Calculated properties

Compound, Symmetry, Functional, Result
BaZnSi3P4, P21/m, vdW-DF-cx, unit cell volume (Z = 2) 415.4 Å³
wurtzite zinc telluride, -, DFT (LDA), unit cell volume (4 atoms) 106.8 Å³
monoclinic Mo2Cu2O5, P2/m, DFT (r2SCAN), volume of the unit cell 909.4 Å³; number of atoms in the cell 72; volume per atom 12.63 Å³
BaCu2TiS4, P3121, hybrid DFT (HSE06), unit cell volume (24 atoms) 534.0 Å³
tetragonal Sn2Co2Th, I4/mmm, DFT (r2SCAN), volume of the unit cell 201.6 Å³; number of atoms in the cell 10
monoclinic Al3Fe3Mn2, Cm, DFT (r2SCAN), cell volume 208.8 Å³; number of atoms in the cell 16
orthorhombic Sn2CuPd, Pnnm, SevenNet-0 (machine-learned potential), volume of the conventional unit cell 160.6 Å³; number of atoms in the cell 8
Co2AgCuSn4, P2/m, DFT-PBE, unit cell volume (Z = 1) 157.2 Å³
trigonal Zn2HgS3, P3m1, PET-MAD-S 1.6 (machine-learned potential), conventional cell volume (12 atoms) 259.2 Å³; volume per atom 21.60 Å³
monoclinic ordered MoS1.25Te0.5Se0.25, Pm, DFT (LDA), volume of the conventional unit cell (12 atoms) 230.5 Å³; volume per atom 19.21 Å³
monoclinic Be8MgP6, P2/c, DFT (r2SCAN), unit-cell volume (60 atoms) 816.0 Å³
hexagonal GaCoDy3S7, P63, DFT-PBE, volume of the conventional unit cell 484.6 Å³; number of formula units Z 2; volume per atom 20.19 Å³
orthorhombic gallium mononitride (GaN), Cmc21, PET-OMAD-S (machine-learned potential), unit-cell volume 91.05 Å³; number of formula units Z 4
cubic HfSrPb2O6, Fm-3m, revPBE, unit cell volume (Z = 4) 703.2 Å³
monoclinic cobalt monogermanide, -, DFT (LDA), unit cell volume 199.7 Å³; number of formula units Z 8
tetragonal Ag2ScO4, I41/a, DFT (r2SCAN), unit cell volume 323.7 Å³; number of atoms in the cell 28
monoclinic Ba2Sb2S5, P21/c, DFT-PBEsol, unit cell volume 492.3 Å³; number of atoms in the cell 18
cubic KSF, -, DFT-PBE, conventional cell volume 570.8 Å³; number of formula units Z 4; volume per atom 15.86 Å³
orthorhombic calcium dioxide (CaO2), Immm, DFT (LDA), volume of the unit cell 71.76 Å³; number of formula units Z 2
cubic lithium zinc antimonide (LiZnSb), F-43m, rVV10, volume of the unit cell 267.1 Å³; number of atoms in the cell 12
C16H22Br6F2N2Sn, P-1, rVV10, unit-cell volume (49 atoms) 601.9 Å³
rhombohedral CuZr4C2N, R-3m, DFT (r2SCAN), volume of the unit cell (hexagonal axes) 340.7 Å³; number of formula units Z 3
CuScO2, P4/mmm, DFT-PBE, unit cell volume (4 atoms) 42.94 Å³
CdI2-type silicon(IV) sulfide, -, r2SCAN+rVV10, unit cell volume (3 atoms) 54.96 Å³
trigonal zirconium(IV) selenide (ZrSe2), P-3m1, DFT (LDA), cell volume 71.14 Å³; number of formula units Z 1
tetragonal AlInYSb3, I4mm, DFT-PBEsol, conventional cell volume 319.1 Å³; number of formula units Z 2
monoclinic NiPt2Fe, P2/m, DFT-PBEsol, cell volume V 53.11 Å³; number of atoms in the cell 4
monoclinic Mg5Ca3Si4O16, Pm, DFT (r2SCAN), unit-cell volume (Z = 1) 327.6 Å³; volume per atom 11.70 Å³
Ga4AsSb3, P3m1, PET-MAD-S 1.6 (machine-learned potential), volume of the unit cell 219.2 Å³; number of formula units Z 1
NpV2O6, C2/m, hybrid DFT (HSE06), unit cell volume (Z = 2) 217.1 Å³
tetragonal LuLiGeO4, I-4, DFT (r2SCAN), unit cell volume 155.4 Å³; number of atoms in the cell 14; volume per atom 11.10 Å³
monoclinic gallium antimonate (GaSbO4), C2/m, optB88-vdW, unit cell volume (24 atoms) 318.9 Å³; volume per atom 13.29 Å³